Computed values

1. Ba₂ScSbO₆ (space group No. 225), N_O, at the defect's most favorable μ limit: r2SCAN with HSE06 band edges ΔH_f (E_F = E_VBM + E_g/2) 2.43 eV
2. orthorhombic barium carbonate (space group No. 62), Cl_O, Wyckoff position 4c at (0.09, 0.25, 0.6), growth conditions giving the defect its lowest formation energy: r2SCAN with HSE06 band edges ΔH_f (E_F = E_VBM + E_g/2) 2.67 eV